Computed values

Formula; Space group; System; Method; Remark; Surface energy [J/m^2]; expt.
Lu2O2S; P-3m1; (0001) surface; DFT (r2SCAN); -; 1.12; -
rubidium graphite (RbC8); #191; (10-10)-oriented surface, 12.8 Å film; DFT-LDA; -; 3.04; -
(001) Ba2ScAgSi2 surface; #115; -; r²SCAN+rVV10; -; 0.36; -
(0001) Pt2Ga3 surface; #164; 5.2 Å film; optB88-vdW; doubtful: it includes the strain energy of another functional's geometry; 1.01; -
WGeSi; Cmcm; (001) surface, 4.6 Å film; DFT (r2SCAN); doubtful: it includes the strain energy of another functional's geometry; 1.99; -
(10-10) hexagonal close-packed lead surface; -; 12.0 Å film; MEAM (force field); doubtful; 0.35; Pb (fcc, Fm-3m): mean surface energy 0.61 J/m² (best value, extrapolated to 0 K)
CoCu; R-3m; (11-20) surface, 8.6 Å film; AM05; doubtful: it includes the strain energy of another functional's geometry; 2.66; -
(10-10) ZrTaC2 surface; #166; 3.7 Å film; PET-OMat-S (machine-learned potential); -; 2.70; -
(10-10) YZrOs4 surface; #164; -; DFT (PBE); -; 2.35; -
(11-20) CuZn surface; #166; 6.5 Å film; DFT (PBEsol); -; 2.01; -
(110) Zn16PoS15 surface; #217; another cut; DFT (r2SCAN); -; 0.87; -
(110) MgInF3 surface; #221; -; r²SCAN+rVV10; -; 0.56; -